Within vdW-DF3-opt1, orthorhombic AuPt (space group Cmmm, no. 65) is found to have a DOS near EF (about ±0.2 eV) of 0.586 states/eV per atom and an average band velocity magnitude at EF of 6.821 10⁵ m/s. trigonal C₂Hf₂TiW₃ (space group P3m1, no. 156) was studied in DFT (LDA), where its DOS near EF (about ±0.2 eV) equals 0.941 states/eV per atom. Within optB88-vdW, tetragonal tungsten digermanide (space group I4/mmm, no. 139) (+2.4% equibiaxial strain in (001)) is found to have a DOS near EF (about ±0.2 eV) of 0.328 states/eV per atom, an average band velocity magnitude at EF of 4.008 10⁵ m/s, a strain-induced change in total energy of 19.00 meV atom⁻¹ and a mean in-plane normal stress in the tension-positive convention of 7.557 GPa. Within HSE03, tetragonal CuGaMg₄ (space group I422, no. 97) (+3% equibiaxial strain in (100)) is found to have a DOS near EF (about ±0.2 eV) of 0.308 states/eV per atom, a strain-induced change in total energy of 4.354 meV atom⁻¹ and a mean in-plane normal stress in the tension-positive convention of 1.390 GPa. Within SOGGA, monoclinic Nb₅Ta (space group C2/m, no. 12) is found to have a DOS near EF (about ±0.2 eV) of 1.423 states/eV per atom. Within DFT-r2SCAN, tetragonal Ag₃Ba₂LiY₂ (space group I4mm, no. 107) (ε_[001] = -1%, uniaxial) is found to have a DOS near EF (about ±0.2 eV) of 0.875 states/eV per atom, a strain-induced change in total energy of 0.350 meV atom⁻¹ and a longitudinal stress in uniaxial tension (+) or compression (−) of -0.411 GPa. Within DFT-r2SCAN, tetragonal ordered W₀.₅Mo₀.₅Pt (space group P4/mmm, no. 123) is found to have a DOS near EF (about ±0.2 eV) of 0.735 states/eV per atom, an average band velocity magnitude at EF of 4.534 10⁵ m/s, a GH of 153.4 GPa, a modulus of elasticity (Hill average) of 394.4 GPa, a C12 of 80.14 GPa and a C13 of 208.9 GPa. trigonal Pt₂RhSn₂ (space group P3̄m1, no. 164) (constrained to the RhPt₂Ga₂ lattice) was studied in AM05, where its DOS near EF (about ±0.2 eV) equals 0.607 states/eV per atom.